LaAgO2 (P63/mmc) was studied in SevenNet-l3i5 (machine-learned potential), where its unit cell volume (8 atoms) equals 158.5 Å³.
Within PBE, strontium hafnium oxide (SrHfO3) (Imma) is found to have a unit cell volume of 280.9 Å³, a number of atoms in the cell of 20 and a volume per atom of 14.04 Å³.
Mg2VO4 (I41/amd) was studied in r²SCAN+U, where its cell volume V (28 atoms) equals 288.7 Å³.
Sn2GeTe4 (C2/m) was studied in optPBE-vdW, where its conventional cell volume equals 457.3 Å³ and its number of atoms in the cell equals 14.
Within PW91, zirconium orthosilicate (ZrSiO4) (Cmmm) is found to have a unit cell volume of 126.4 Å³ and a number of formula units Z of 2.
Ga4NPAs2 (Pmm2) was studied in PBE+D3(BJ), where its cell volume V equals 170.7 Å³, its number of atoms in the cell equals 8 and its volume per atom equals 21.33 Å³.
3C-carborundum (F-43m) was studied in r²SCAN-L, where its cell volume equals 82.60 Å³ and its number of atoms in the cell equals 8.
Pd2AuIn (P4/mmm) was studied in MS1, where its volume of the unit cell (Z = 1) equals 65.11 Å³ and its volume per atom equals 16.28 Å³.
Sr2In2PAs (P-6m2) was studied in PET-OMat-S (machine-learned potential), where its unit cell volume equals 176.4 Å³ and its number of formula units Z equals 1.
SrLaAuSTe2 (Cmcm) was studied in SevenNet-l3i5 (machine-learned potential), where its conventional cell volume (24 atoms) equals 717.7 Å³.
InAl3N2As2 (Cm) was studied in HSE06, where its cell volume equals 267.2 Å³ and its number of atoms in the cell equals 16.
Within r²SCANh, rock-salt barium monotelluride (Fm-3m) is found to have a unit cell volume of 352.0 Å³ and a number of formula units Z of 4.
In15AlSb16 (Cm) was studied in r²SCANh, where its cell volume V (64 atoms) equals 2202 Å³.
CaC6 (P6/mmm) was studied in r2SCAN, where its unit cell volume equals 72.80 Å³, its number of formula units Z equals 1 and its volume per atom equals 10.40 Å³.
Ta2V3Ge (R-3m) was studied in r2SCAN, where its volume of the unit cell (hexagonal axes) equals 268.9 Å³, its number of atoms in the cell equals 18 and its volume per atom equals 14.94 Å³.
Within EAM (force field), Pd2PtCu5 (Cmmm) is found to have a unit cell volume of 204.1 Å³ and a number of formula units Z of 2.
Within r²SCAN+U, PtCrSbO6 (P42nm) is found to have a unit cell volume of 195.1 Å³, a number of formula units Z of 2 and a volume per atom of 10.84 Å³.
Within r2SCAN, MgY4Te5 (I4/m) is found to have a cell volume V (20 atoms) of 576.3 Å³ and a volume per atom of 28.82 Å³.
Ti8N5 (R-3m) was studied in r2SCAN, where its volume of the conventional unit cell (hexagonal axes) equals 447.7 Å³, its number of formula units Z equals 3 and its volume per atom equals 11.48 Å³.
TlCaYSe3 (Imm2) was studied in r²SCAN+rVV10, where its unit-cell volume equals 329.2 Å³, its number of formula units Z equals 2 and its volume per atom equals 27.43 Å³.
Sc3Ni2Ir (P4/mmm) was studied in r2SCAN, where its unit cell volume (6 atoms) equals 95.64 Å³ and its volume per atom equals 15.94 Å³.
Within SevenNet-l3i5 (machine-learned potential), copper gallium selenide (CuGaSe2) (P3m1) is found to have a volume of the unit cell (Z = 1) of 91.67 Å³.
Within PET-OMAD-S (machine-learned potential), Nb2Se3 (P21/m) is found to have a volume of the conventional unit cell of 196.5 Å³ and a number of atoms in the cell of 10.
Within r²SCAN+D3(BJ), Li2HgSiS2Se2 (Fmm2) is found to have a volume of the conventional unit cell (Z = 4) of 696.4 Å³ and a volume per atom of 21.76 Å³.